Simulation summary

* BaAuGe (Imm2): PBEsol formation energy per atom -0.68 eV per atom
* RhNbTe2 (Cmce, orthorhombic): r2SCAN+rVV10 formation energy per atom -0.49 eV per atom
* PbUO4 (R-3m): r2SCAN+rVV10 formation energy per atom -2.69 eV per atom
* LaAuGe (P63mc): r²SCAN formation energy per atom -0.98 eV per atom
* ThB2C (Pmma, orthorhombic): r²SCAN formation energy per atom -0.58 eV per atom
* Li5Mn2O2F5 (I4/mmm, tetragonal): r2SCAN+U formation energy per atom -2.79 eV per atom
* UGeO4 (I4_1/amd, tetragonal): r²SCAN formation energy per atom -2.74 eV per atom
* BeBP3O10 (P2_1, monoclinic): r2SCAN+rVV10 formation energy per atom -2.46 eV per atom
* RbCaCl3 (Pnma): PBE formation energy per atom -2.30 eV per atom
* Ca3Ti2O7 (I4/mmm, tetragonal): HSE06 formation energy per atom -3.19 eV per atom [expt.: Ca3Ti2O7 (Cmc21): formation enthalpy = -3950.5 kJ/mol (298 K)]
* SrCaSn (Pnma, orthorhombic): r²SCAN formation energy per atom -0.81 eV per atom
* Rb3Na8Ca2H7 (I4/mmm): r²SCAN formation energy per atom -0.26 eV per atom